DFT results

[DFT-PBEsol] Pd2SbSc [Fm-3m, no. 225]: cell volume = 277.4 Å³, number of formula units Z = 4